First-principles data

Crystal, Space group, Case, Method, Result, experimental value
Zr2Pd2Ag2InAl, "P-4m2, no. 115", -, optB88-vdW, DOS near E_F (about ±0.2 eV) 0.424 states/eV per atom, -
In4SnSb2Se, C2, -, r²SCAN, cell volume per atom 34.3 Å3/atom, -
Sc3Ru2Pt, "P4/mmm, no. 123", "(101)-oriented surface, 12.2 Å thin film", HSEsol, theoretical electronic band gap 0.00 eV, -
BaMg3In2, P63/mmc, -, r²SCAN, unsigned quadrupole coupling constant (QCC) of In 102 MHz; highest ν_NQR(In) 17.0 MHz, -
ZnC2S2O6F6, "R-3, no. 148", holes, HSE06 with spin–orbit coupling, Seebeck coefficient at 300 K and a carrier concentration of 1e+18 cm⁻³ 750 μV/K; Seebeck coefficient at 300 K and a carrier concentration of 1e+19 cm⁻³ 552 μV/K; Seebeck coefficient at 300 K and a carrier concentration of 1e+20 cm⁻³ 353 μV/K; Seebeck coefficient at 300 K and a carrier concentration of 1e+21 cm⁻³ 152 μV/K, -
K4(H2P2O7)2·H2O, "C2/c, no. 15", -, r²SCAN, distance to the convex hull 14 meV atom⁻¹; cohesive energy 4.57 eV per atom; density 2.29 g/cm3, "K2H2P2O7(H2O)0.5 (alloy, C2/c): density 2.27 g/cm³"
Ga3AlN4, "Pm, no. 6", "(010)-oriented surface, Ga2N2 termination above GaAlN2, from the bulk band edges", r²SCAN, CBM depth below vacuum 3.25 eV, -
ScMg2TiCu4, P4/mmm, -, r²SCAN, incompressibility 98 GPa, -